Simulation summary

CdGa2S4 (space group P-42m) by N12 -> unit cell volume (Z = 1) 155.6 Å³
Nb3CuAg (space group I4mm) by HSE06 hybrid DFT -> unit cell volume (Z = 2) 166.7 Å³